We ran DFT-HSE06 on the (010) surface of Mn6Ga5Al in Cmmm (17.1 Å film) and found that its density of states within about 0.2 eV of the Fermi energy is 0.324 states/eV per atom and its largest single-site spin moment (m_max) is 4.217 μB.
When Th2Cu in I4/mcm, no. 140 is calculated with DFT-r2SCAN, the average net Bader charge per Th atom is 0.51 e and the average net Bader charge per Cu atom is -1.02 e.
When Ba2GaAl4Ge3 in P-4m2, no. 115 is calculated with DFT-r2SCAN, the product of resistivity and electron mean free path along the least favourable axis is 129 ×10⁻¹⁶ Ω m².
We ran DFT-r2SCAN on Ba2Au3Ga4Al in P-4m2 and found that its PDOS(EF) of barium 5d orbitals per eV per atom of Ba is 0.58, its PDOS(EF) of gold 5d orbitals per eV per atom of Au is 0.10, its PDOS(EF) of gallium 4s orbitals per eV per atom of Ga is 0.047, its PDOS(EF) of gallium 4p orbitals per eV per atom of Ga is 0.58 and its PDOS(EF) of aluminum 3p orbitals per eV per atom of Al is 0.24.
We ran MACE-MPA-0 (machine-learned potential) on HfAlS2 in R-3m, no. 166 and found that its elastic stiffness coefficient c44 is 20.75 GPa, its Poisson's ratio (Voigt–Reuss–Hill average) is 0.154, its longitudinal sound speed in the polycrystalline material is 4.040 km/s, its vt (polycrystal) is 2.583 km/s and its ΘD (elastic) is 309.0 K.
We ran DFT-r2SCAN on Ca6Ga2Bi in Immm, no. 71 and found that its energy above the ground-state hull is 59 meV per atom, its atomization energy per atom is 2.80 eV atom⁻¹, its crystallographic density Dx is 3.45 g cm⁻³ and its ΔHf (incl. SOC) is -0.518 eV atom⁻¹.
When Mg6In5 in Cmmm, no. 65 is calculated with DFT-r2SCAN, the imaginary part of the interband dielectric function at 3 eV is 8.0 and the imaginary part of the interband dielectric function at 5 eV is 1.3.
We ran r2SCAN+rVV10 on Fm-3m TiN(100) on I41/amd Mg2NF(001), fit 2 and found that its shortest interatomic distance across the interface is 2.04 Å and its interface dipole is 0.726 eV.
We ran HISS on the (010) facet of Sr2ZrSnO6 in P2_1/c, no. 14 (11.5 Å film) and found that its computed Eg (direct) is 5.095 eV.
When LiTl2Np3O12 in R-3m, no. 166 is calculated with r2SCAN shifted to the HSE06 gap, the computed blueshift of the absorption onset from the bandgap is 0.51 eV, the threshold energy for direct absorption of 10 per micrometer is 3.22 eV, the optical absorption coefficient for vertical transitions at a wavelength of 589 nm is 0.00 per μm and the ideal PCE at 0.5 μm absorber thickness (direct transitions only) is 3.8 %.
We ran DFT-r2SCAN on SrAuAs2 in Cmcm and found that its plasma energy ħω_p is 5.23 eV, its Fermi-surface rms average of vF is 8.00 ×10⁵ m/s, its λ × ρ0 is 15.6 ×10⁻¹⁶ Ω m², its lowest free-carrier plasma energy is 1.94 eV, its plasma frequency along the direction where it is highest is 7.39 eV and its resistivity scaling figure of merit ρλ for the best axis is 8.56 ×10⁻¹⁶ Ω m².
We ran DFT-r2SCAN on Sc2Au3In in P-3m1, no. 164 and found that its real part of the dielectric function at 633 nm is -4.9 and its imaginary part of the dielectric function at 633 nm is 12.
When La5Pd2Al in I4/mcm, no. 140 is calculated with DFT-r2SCAN, the ħω_p (intraband, unscreened) is 1.81 eV, the lowest principal unscreened plasma frequency is 1.66 eV, the lowest plasmon energy ħω_pl is 11.01 eV, the localized surface plasmon resonance quality factor −ε1/ε2 at 633 nm is 0.47, the solar absorptance of an opaque sample is 35 % and the T_lum (film thickness 10 nm) is 28 %.
When Ba4BiP in P4/mmm, no. 123 is calculated with r2SCAN+rVV10, the PDOS(EF) of barium 5d orbitals per eV per atom of Ba is 0.60, the PDOS(EF) of bismuth 6s orbitals per eV per atom of Bi is 0.019, the PDOS(EF) of bismuth 6p orbitals per eV per atom of Bi is 0.083 and the PDOS(EF) of phosphorus 3p orbitals per eV per atom of P is 0.068.
When Ac2Mn2O3Se2 in I4/mmm, no. 139 is calculated with DFT-r2SCAN, the effective mass of electrons in the (001) plane is 0.81 mₑ and the me* along c is 6.7 mₑ.
We ran DFT-HSE06 on a cubic cadmium selenide (100)/gallium antimonide (100) heterostructure, coincidence cell 2 and found that its valence-band edge of CdSe above that of GaSb is -1.22 eV.
We ran DFT-r2SCAN on Ni3Pt in I4/mmm and found that its sum of the 0 K compliance matrix elements S11 and S12 is 3.52 1/TPa, its 0 K compliance matrix element S13 is -1.99 1/TPa and its 0 K compliance matrix element S33 is 5.48 1/TPa.
We ran DFT-PBEsol on Mn2ZnC in R3m, no. 160 and found that its lowest optical-branch frequency at the BZ center (negative for an imaginary mode) is 112.9 cm-1.
We ran DFT-r2SCAN on the (100) facet of PtSnSe in Pca2_1, no. 29 (SnSe termination above 2 Pt) and found that its outward displacement of the outermost Sn atoms relative to the slab centre is -0.19 Å and its outward displacement of the outermost Se atoms relative to the slab centre is 0.02 Å.
We ran DFT-r2SCAN on LaSiAs3 in Pbca, no. 61 and found that its 4p orbital population per As atom (occupied states) is 3.6 and its band center ε_4p − EF of occupied As states is -2.31 eV.
We ran DFT-r2SCAN on La3Y5O12 in P1, no. 1 and found that its largest component of the Pockels tensor is 0.50 pm/V, its maximum electro-optic figure of merit n³r is 3.83 pm/V and its largest electro-optic n³r normalised to the permittivity along the field is 0.26 pm/V.
When Y3MnGaS7 in P63 is calculated with DFT-r2SCAN, the shear modulus G is 37.9 GPa, the Young's modulus E is 94.4 GPa, the Poisson ratio is 0.25, the crystallographic density Dx is 4.09 g cm⁻³, the modulus of hydrostatic compression is 62.2 GPa and the universal anisotropy is 0.08.
When Bi2Te3 in Fmm2, no. 42 is calculated with r2SCAN + spin-orbit coupling, the valence-band spin splitting is 15 meV, the spin splitting ΔCB is 7 meV and the linear spin-splitting coefficient of the conduction band is 0.07 eV Å.
We ran DFT-r2SCAN on Ag3In(PO4)2 in C2/m (remark: has imaginary modes; without LO-TO splitting) and found that its ω_max(Γ) is 1087 cm-1.
When MgGa2TiO6 in R3 is calculated with DFT-r2SCAN, the ε(0) is 17.3.
When HfTaFe4Sn2 in P4/mmm, no. 123 is calculated with DFT-r2SCAN, the shear modulus G is 89 GPa and the Young's modulus E is 221 GPa.
When Ca2LaSc in P4mm, no. 99 (on the lattice of Ca2LaY) is calculated with HISS, the computed energy band gap is 0.00 eV.
We ran r2SCAN+rVV10 with HSE06 band edges on a Li_Cd center in Cu2CdGeTe2Se2 in Fmm2, no. 42 (in the growth that favours it most) and found that its defect formation energy at the valence band maximum (q = 0) is 0.51 eV and its defect formation energy at the valence band maximum (q = -1) is 0.54 eV.
When a calcium fluoride (110)/CaGeN2(110) junction is calculated with r2SCAN+rVV10, the work per unit area to separate the interface into two free surfaces is 1.19 J m⁻², the shortest interatomic distance across the interface is 2.02 Å and the interface dipole is -0.889 eV.
We ran DFT-r2SCAN on Sc4In3Si in Pmm2, no. 25 and found that its absorption cross section per unit volume of a small sphere in water from 400 to 700 nm is 19 μm²/μm³ and its absorption cross section per unit volume of a small sphere in water from 700 to 1350 nm is 7.9 μm²/μm³.
When C13H16N4O3 in P-1, no. 2 is calculated with r2SCAN+rVV10, the E(VB) − E(VB−1) is 0.02 eV.
We ran r2SCAN+rVV10 on Rb3SbAt in C2/m and found that its principal EFG component Vzz at the Sb site is 43.9 ×10²¹ V/m², its quadrupole asymmetry parameter for antimony is 0.04, its abs(CQ) for Sb is 576 MHz, its highest-frequency Sb NQR line is 173 MHz, its principal EFG component Vzz at the At site is 6.82 ×10²¹ V/m² and its quadrupole asymmetry parameter for astatine is 0.84.